Calculated properties

Within HSE06 hybrid DFT, MgNi2Al (space group P4/mmm) is found to have an E<sub>form</sub> of -0.47 eV per atom.
Within r2SCAN meta-GGA, Zn<sub>3</sub>In<sub>2</sub>O<sub>6</sub> (space group R3m) is found to have a strongest IR peak position of 310 cm⁻¹, an IR intensity of the most intense mode of 1849 km/mol, a total integrated IR intensity of 6159 km/mol and a maximum polar-mode LO frequency ω<sub>LO</sub> of 742 cm⁻¹.
Nb<sub>2</sub>WO<sub>8</sub> (space group Cm) was studied in HSE06 hybrid DFT, where its theoretical smallest direct band-gap energy E<sub>g</sub>,dir equals 3.62 eV.
Within r2SCAN meta-GGA, Rb<sub>2</sub>K<sub>4</sub>Zn<sub>2</sub>O<sub>5</sub> (space group C2/m) is found to have a Rb-site V<sub>zz</sub> of -4.20 ×10²¹ V/m², a quadrupole asymmetry parameter for rubidium of 0.95, a magnitude of the Rb quadrupole coupling constant of 13.6 MHz, a maximum rubidium nuclear quadrupole resonance (NQR) frequency of 7.74 MHz, a Zn-site V<sub>zz</sub> of 20.6 ×10²¹ V/m² and a quadrupole asymmetry parameter for zinc of 0.26.
filled skutterudite PrFe<sub>4</sub>P<sub>12</sub> was studied in r2SCAN meta-GGA, where its E<sub>form</sub> equals -0.54 eV per atom.
Sn<sub>4</sub>S<sub>5</sub> (space group I4/m) was studied in r2SCAN+rVV10, where its V/N equals 24.2 A^3/atom.
Within r2SCAN meta-GGA, Sc<sub>2</sub>(HPO<sub>3</sub>)<sub>3</sub> (space group P6<sub>3</sub>/m) is found to have a square root of the per-axis mean-square displacement (MSD) of Sc at 0 K of 0.047 angstrom, a square root of the per-axis mean-square displacement (MSD) of H at 0 K of 0.133 angstrom, a square root of the per-axis mean-square displacement (MSD) of P at 0 K of 0.047 angstrom and a square root of the per-axis mean-square displacement (MSD) of O at 0 K of 0.068 angstrom.
barium iron tantalate (Ba<sub>2</sub>FeTaO<sub>6</sub>) (space group P4/mmm) was studied in r2SCAN+U, where its E<sub>form</sub> equals -2.98 eV per atom.
Within r2SCAN meta-GGA, Y<sub>3</sub>PdAl<sub>2</sub> (space group P4/mmm) is found to have a mean net atomic charge of Y from Bader analysis of 1.47 e, a mean net atomic charge of Pd from Bader analysis of -1.75 e and a mean net atomic charge of Al from Bader analysis of -1.32 e.
C13H10Cl5NO (space group P-1) was studied in r2SCAN+rVV10, where its E<sub>form</sub> equals -0.16 eV per atom.
CaTaO<sub>4</sub> (space group P-1) was studied in r2SCAN+rVV10, where its magnetic moment equals 0.00 Bohr magnetons per atom.
Within HSEsol, TiWO<sub>4</sub> (space group P2<sub>1</sub>/c) is found to have a theoretical smallest direct band-gap energy E<sub>g</sub>,dir of 0.94 eV and a density of 7.90 g/cc.
Within r2SCAN+U, CaNiCoO(PO4)2 (space group Pm) is found to have a minimum phosphorus–oxygen bond distance d<sub>min</sub> of 1.50 angstrom, a minimum cobalt–oxygen bond distance d<sub>min</sub> of 1.67 angstrom, a minimum nickel–oxygen bond distance d<sub>min</sub> of 2.00 angstrom and a minimum calcium–oxygen bond distance d<sub>min</sub> of 2.28 angstrom.
Fm-3m MgO(100) on P42/mnm TiO2(100) was studied in r2SCAN+rVV10 with HSE06 band edges, where its valence band offset (MgO relative to TiO<sub>2</sub>) equals -0.551 eV and its conduction band offset (MgO relative to TiO<sub>2</sub>) equals 2.77 eV.
Within r2SCAN meta-GGA, La<sub>2</sub>Au<sub>3</sub>Zn (space group Fmmm) is found to have a density of 10.8 g/cc.
Within r2SCAN meta-GGA, Ba<sub>3</sub>B<sub>6</sub>O<sub>11</sub>(OH)<sub>2</sub> (space group Pc) (evaluated at temperature T = 300 K) is found to have a median mean free path of heat carriers of 5.0 nm, a thermal-conductivity-weighted median phonon group velocity of 2.6 km s⁻¹ and a median lifetime of heat-carrying phonons of 2.9 ps.
Within r2SCAN meta-GGA, weberite Na<sub>2</sub>CuGaF<sub>7</sub> is found to have an energy above hull (E<sub>hull</sub>) of 10 meV/atom, a cohesion energy of 4.04 eV per atom and a density of 3.85 g/cc.
Within r2SCAN meta-GGA, La<sub>2</sub>RhZn (space group P2<sub>1</sub>/m) is found to have a Rh-site V<sub>zz</sub> of -12.9 ×10²¹ V/m², a quadrupole asymmetry parameter for rhodium of 0.36, a Zn-site V<sub>zz</sub> of -3.02 ×10²¹ V/m², a quadrupole asymmetry parameter for zinc of 0.19, a magnitude of the Zn quadrupole coupling constant of 8.90 MHz and a maximum zinc nuclear quadrupole resonance (NQR) frequency of 2.65 MHz.
CaScTiPt<sub>2</sub> (space group I-4m2) was studied in r2SCAN meta-GGA, where its mean net atomic charge of Ca from Bader analysis equals 1.42 e, its mean net atomic charge of Sc from Bader analysis equals 1.52 e, its mean net atomic charge of Ti from Bader analysis equals 1.33 e and its mean net atomic charge of Pt from Bader analysis equals -2.14 e.
CaAu2AlS4 (space group I-42m) was studied in v2-sregTM, where its theoretical energy gap equals 0.00 eV.
Ba3Zr2VO9 (space group C2/m) was studied in r2SCAN+U, where its K<sub>0</sub> equals 161 GPa.
α-NdIr<sub>2</sub>Si<sub>2</sub> was studied in r2SCAN meta-GGA, where its E<sub>form</sub> equals -1.14 eV per atom.
Within r2SCAN meta-GGA, Y4ZnSb (space group F-43m) is found to have a Zn-site V<sub>zz</sub> of 5.78 ×10²¹ V/m², a quadrupole asymmetry parameter for zinc of 0.00, a magnitude of the Zn quadrupole coupling constant of 17.1 MHz, a maximum zinc nuclear quadrupole resonance (NQR) frequency of 5.12 MHz, a Sb-site V<sub>zz</sub> of -12.4 ×10²¹ V/m² and a quadrupole asymmetry parameter for antimony of 0.00.
Mn<sub>4</sub>Sn (space group I4/m) (double counting: fixed, bands: pbesol, kelvin: 600) was studied in PBEsol+DMFT at 600 K with a fixed double counting, where its magnetic-ion character at the poorer band edge in DMFT, set to 0 if gapless or if a wide band determines the gap equals 0.00 % and its DMFT average long-lived local moment per Mn atom equals 3.46 μ_B.
Within r2SCAN with HSE06 band edges, a native La interstitial (La<sub>i</sub>) in scheelite lanthanum niobate is found to have an unpaired-electron count n<sub>unp</sub> at a net charge of +3 of 0.00, an unpaired-electron count n<sub>unp</sub> at a net charge of +2 of 1, an unpaired-electron count n<sub>unp</sub> at a net charge of +1 of 2, an unpaired-electron count n<sub>unp</sub> at a net charge of 0 of 1 and an unpaired-electron count n<sub>unp</sub> at a net charge of -2 of 1.
Within HSE06 hybrid DFT, a Si dopant on a Ga site (Si<sub>Ga</sub>) in CuPt-type In<sub>0.5</sub>Ga<sub>0.5</sub>P is found to have an E(1+/0) - E<sub>VBM</sub> of 1.47 eV and an E<sub>CBM</sub> - E(1+/0) of 0.01 eV.
YGa6 (space group P4/nbm) was studied in r2SCAN meta-GGA, where its Y 4d partial density of states at the Fermi level per eV per Y atom equals 0.25, its Ga 4s partial density of states at the Fermi level per eV per Ga atom equals 0.029 and its Ga 4p partial density of states at the Fermi level per eV per Ga atom equals 0.092.
Within r2SCAN+U, Mn<sub>2</sub>O<sub>3</sub>F (space group Imma) is found to have a T<sub>Curie</sub> of 98 K, a magnetic ordering temperature in the mean-field approximation of 133 K, a Curie-Weiss temperature θ<sub>CW</sub> of 133 K, an energy span of the magnon dispersion of 31 meV, a magnon stiffness of 37 meV Å² and an exchange stiffness constant A<sub>ex</sub> of 1.8 pJ/m.
Within r2SCAN meta-GGA, titanium aluminum carbide 312 (Ti<sub>3</sub>AlC<sub>2</sub>) (space group P6<sub>3</sub>/mmc) (non-spin-polarized) is found to have an E<sub>form</sub> of -0.88 eV per atom.
cubic diamond (carbon) was studied in a calculation of effective masses (r2SCAN on HSE06's structure, without spin-orbit coupling), where its energy separation between the highest and second-highest valence bands at the VBM k-point equals 0.00 eV.
CsLaCoCl6 (space group C2) was studied in r2SCAN+U+rVV10, where its valence-band hole effective mass at an angle of 11° to the reciprocal axis c* equals 8.9 m0, its hole effective mass along [010] equals 13 m0 and its hole effective mass m<sub>h</sub>* at 11° from [100] equals 18 m0.
AgMg<sub>4</sub>(AsO<sub>4</sub>)<sub>3</sub> (space group I-42d) was studied in r2SCAN meta-GGA, where its theoretical energy gap equals 2.62 eV.